With DFT (PBE), we obtain for AlSbO4 (space group Cmmm) a total spin moment per formula unit of 0.00 μB.
With DFT (r2SCAN), we obtain for orthorhombic LiCrSe₂ (space group Pnma) a total spin moment per formula unit of 0.00 μB.
Calculations on triclinic Sr₈La₃Ru₃O₂₁ (space group P1) with DFT (r2SCAN) yield a total spin moment per formula unit of 0.00 μB.
With hybrid DFT (HSE06), we obtain for Ho2C2Te (space group C2/m) (remark: 4f moments left out) a total spin moment per formula unit of 0.00 μB.
With DFT (r2SCAN), we obtain for hexagonal Y₂Co₁₇ a total spin moment per formula unit of 28.41 μB.
Calculations on cubic TaCuCo₄ (space group F4̄3m) with TM yield a total spin moment per formula unit of 3.13 μB.
Calculations on tetragonal NaAlSe₂ (space group I4̄2d) with DFT (r2SCAN) yield a total spin moment per formula unit of 0.00 μB.
Calculations on L21 FeCo₂Si with DFT (PBE) yield a total spin moment per formula unit of 5.62 μB.
With hybrid DFT (HSE06), we obtain for monoclinic Ru₃CoCu₆Al₂ (space group Cm) (remark: another spin order may be lower) a total spin moment per formula unit of 4.13 μB.
Calculations on MgZnInIrTeO8 (space group P21) with hybrid DFT (HSE06) yield a total spin moment per formula unit of 0.00 μB.
With DFT (r2SCAN), we obtain for Rh3Co13 (space group Cmm2) (remark: another spin order may be lower) a total spin moment per formula unit of 25.92 μB.
Calculations on tetragonal Be₂GeON₂ (space group P4̄m2) with DFT (r2SCAN) yield a total spin moment per formula unit of 0.00 μB.
With r2SCAN+rVV10, we obtain for tetragonal BaNiC₂ (space group P4/mmm) a total spin moment per formula unit of 0.00 μB.
Calculations on Ac3GaN4 (space group Pnma) with r2SCAN+rVV10 yield a total spin moment per formula unit of 0.00 μB.
Calculations on monoclinic Ca₈Mn₃N₈ (space group C2/m) with DFT (r2SCAN) yield a total spin moment per formula unit of 1.00 μB.
With DFT (r2SCAN), we obtain for tetragonal Ba₃CaMg₂Sn₃ (space group P4/nmm) a total spin moment per formula unit of 0.00 μB.
With DFT (r2SCAN), we obtain for orthorhombic Ba₁₂Zn₅In (space group Immm) a total spin moment per formula unit of 1.55 μB.
Calculations on orthorhombic Ca₂LaGa₄ (space group Immm) with DFT (r2SCAN) yield a total spin moment per formula unit of 0.00 μB.
Calculations on hexagonal Tl₃BO₃ (space group P6₃/m) with HSEsol yield a total spin moment per formula unit of 0.00 μB.
With DFT (LDA), we obtain for trigonal NaHfSe₂ (space group P3̄m1) a total spin moment per formula unit of 0.00 μB.
Calculations on tetragonal SrTeSe₂ (space group P4̄2₁m) with r2SCAN+rVV10 yield a total spin moment per formula unit of 0.00 μB.
Calculations on cubic Ra₂AcUO₆ (space group Fm3̄m) with r2SCAN+U yield a total spin moment per formula unit of 0.00 μB.
With hybrid DFT (HSE06), we obtain for orthorhombic RbBaBi (space group Pnma) a total spin moment per formula unit of 0.00 μB.
Calculations on CoAl (space group P3m1) with DFT (PBEsol) (remark: another spin order may be lower) yield a total spin moment per formula unit of 1.12 μB.
Calculations on orthorhombic Pb₄SCl₆ (space group Imm2) with r2SCAN+rVV10 yield a total spin moment per formula unit of 0.00 μB.
Calculations on Gd4PdGa12 (space group Im-3m) with DFT (r2SCAN) yield a total spin moment per formula unit of 0.00 μB.
With DFT (PBE), we obtain for Pu2MgRu (space group P4/mmm) a total spin moment per formula unit of 4.54 μB.
Calculations on tetragonal NiRhIr₂ (space group I4̄m2) with DFT (r2SCAN) yield a total spin moment per formula unit of 1.2 μB.
Calculations on orthorhombic Ba₂Ta₂O₇ (space group Cmcm) with hybrid DFT (HSE06) yield a total spin moment per formula unit of 0.00 μB.
Calculations on monoclinic Li₃Al₂H₈(BH₄) (space group P2₁) with DFT (r2SCAN) yield a total spin moment per formula unit of 0.00 μB.
Calculations on rhombohedral Ba₈AuTa₁₅O₂₄(PO₄)₁₆ (space group R3) with DFT (r2SCAN) yield a total spin moment per formula unit of 0.00 μB.
Calculations on TiAl3-type HfGa₃ with DFT (r2SCAN) yield a total spin moment per formula unit of 0.00 μB.